Compound & Space group & Case & Functional & Remark & E$_{form}$ (E$_{F}$ at midgap) [eV] \\
\hline
monoclinic In$_{2}$Ti$_{2}$O$_{7}$ & C2/m & F$_\text{O}$ defect, growth environment most conducive to this defect, lattice site 2c (0, 0, 0.5) & r2SCAN with HSE06 band edges & further charges may be stable & -0.69 \\
monoclinic Ba$_{2}$SiSe$_{4}$ & P2$_{1}$/m & Si$_\text{i}$ defect, growth conditions most conducive to defect formation & r2SCAN+rVV10 with HSE06 band edges & - & 2.96 \\